First-principles data

We ran HSE06+SOC on valence-band holes in Ag$_{3}$VSe$_{2}$S$_{2}$ (Cmm2, no. 35) and found that its largest ratio of power factor to scattering time at 300 K is 14 ×10¹⁰ W/(m K² s), its largest ratio of power factor to scattering time at 600 K is 38 ×10¹⁰ W/(m K² s) and its largest ratio of power factor to scattering time at 900 K is 59 ×10¹⁰ W/(m K² s).
When BaLa (P$\bar{6}$m2, no. 187) is calculated with DFT (PBEsol), the lowest zone-center optical phonon frequency (negative if imaginary) is 35.32 cm⁻¹.
When CsCrTiF$_{6}$ (C2, no. 5) is calculated with HSE06 hybrid DFT, the theoretical band gap E$_{g}$ is 2.97 eV.
When amorphous Al2O3 on 4H-SiC is calculated with r2SCAN with hybrid band edges (remark: a learned potential made the glass), the valence band lineup (4H-SiC measured from Al$_{2}$O$_{3}$) is 3.41 eV.
We ran r2SCAN meta-GGA on spinel Y$_{2}$ZnS$_{4}$ and found that its electric field gradient V$_{zz}$ at Y is 2.03 ×10²¹ V/m², its EFG asymmetry (Y) is 0.00, its electric field gradient V$_{zz}$ at Zn is 0.00 ×10²¹ V/m², its electric field gradient V$_{zz}$ at S is 6.86 ×10²¹ V/m², its EFG asymmetry (S) is 0.00 and its unsigned quadrupole coupling constant (QCC) of S is 11.5 MHz.
When a defect pair of arsenic replacing tellurium and arsenic replacing tellurium (As$_{\mathrm{Te}}$–As$_{\mathrm{Te}}$) in zinc-blende cadmium telluride is calculated with HSE06 hybrid DFT (remark: a lower state of As_Te–As_Te(-1) may be missing), the μ$_{spin}$(q = -1) is 1 μB.
When RuRh$_{3}$Al$_{4}$ (P4/mmm, no. 123) is calculated with DFT (PBEsol), the compression modulus is 214 GPa.
We ran r2SCAN meta-GGA on BaGeSi$_{3}$O$_{9}$ (P$\bar{6}$c2, no. 188) and found that its avg. on-site spring constant k of Ba is 81 N/m, its avg. on-site spring constant k of Ge is 462 N/m, its avg. on-site spring constant k of Si is 751 N/m and its avg. on-site spring constant k of O is 349 N/m.